## MgPtCu4 (F-43m)
r²SCAN results
E above hull: 96 meV/atom
cohesive energy (E_coh): 4.04 eV/atom
DOS at EF: 0.35 per eV per atom
γ_bare: 4.98 mJ/(mol K²)
density: 10.03 g cm⁻³
DFT+SOC formation energy: -0.197 eV/atom

## ScZr (C2/m)
r²SCAN results
E above hull: 14 meV/atom
cohesive energy (E_coh): 4.86 eV/atom
DOS at EF: 1.20 per eV per atom
γ_bare: 5.64 mJ/(mol K²)
density: 4.74 g cm⁻³

## SSb3Zr5 (P63/mcm)
r²SCAN results
E above hull: 0.0 meV/atom
cohesive energy (E_coh): 5.40 eV/atom
DOS at EF: 0.51 per eV per atom
γ_bare: 10.71 mJ/(mol K²)
density: 7.50 g cm⁻³
DFT+SOC formation energy: -1.062 eV/atom

## PdRhTa2 (I4/mmm)
r²SCAN results
E above hull: 70 meV/atom
cohesive energy (E_coh): 6.75 eV/atom
DOS at EF: 0.72 per eV per atom
γ_bare: 6.76 mJ/(mol K²)
density: 15.01 g cm⁻³
DFT+SOC formation energy: -0.389 eV/atom

## Ti4Se5S (C2/m)
r²SCAN results
E above hull: 95 meV/atom
cohesive energy (E_coh): 4.75 eV/atom
DOS at EF: 0.40 per eV per atom
γ_bare: 9.5 mJ/(mol K²)
density: 5.21 g cm⁻³

## FrTlAs (P-1)
r2SCAN+rVV10 results
E above hull: 0.0 meV/atom
DOS at EF: 0.02 per eV per atom
γ_bare: 0.15 mJ/(mol K²)
density: 7.20 g cm⁻³
DFT+SOC formation energy: -0.370 eV/atom

## Mo2NiRu3 (P-6m2)
PBEsol+DMFT results
Sommerfeld constant: 22.278 mJ/(mol K²)

## Cr5IrV6 (Immm)
r²SCAN results
E above hull: 34 meV/atom
cohesive energy (E_coh): 4.55 eV/atom
DOS at EF: 0.59 per eV per atom
γ_bare: 16.6 mJ/(mol K²)
density: 8.15 g cm⁻³
DFT+SOC formation energy: -0.169 eV/atom

## CNNbTi (P4/mmm)
PBEsol results
min. optical phonon freq. at Γ (imag. as negative): 235.4 cm-1
orientation-averaged linear thermal expansion coefficient αL(300 K): 6.162 ×10⁻⁶ K⁻¹
linear thermal expansion coefficient perpendicular to the c axis at 300 K: 6.032 ×10⁻⁶ K⁻¹
linear thermal expansion coefficient parallel to the c axis at 300 K: 6.424 ×10⁻⁶ K⁻¹
mean Gruneisen parameter ⟨γ⟩ (300 K): 1.879
Cp at 300 K: 75.36 J/(mol K)

## NOTa (P21/c)
a learned potential, quasi-harmonic to first order, at constant pressure, without any electrons' part, on a structure that the potential relaxed and DFT didn't results
heat capacity at constant pressure at 300 K by a learned potential: 52.8 J/(mol K)

## GeP3 (R-3m)
r2SCAN+rVV10 results
vibrational contribution to the entropy at 50 K: 6.8 J/(mol K)
vibrational contribution to the entropy at 100 K: 27.2 J/(mol K)
vibrational contribution to the entropy at 200 K: 69.2 J/(mol K)
vibrational contribution to the entropy at 298 K: 102.0 J/(mol K)
vibrational contribution to the entropy at 600 K: 166.8 J/(mol K)
vibrational contribution to the entropy at 1000 K: 216.4 J/(mol K)

## L12 Co3Ti, -1.2% biaxial strain in the (111) plane
PBEsol+DMFT results
Sommerfeld constant: 23.444 mJ/(mol K²)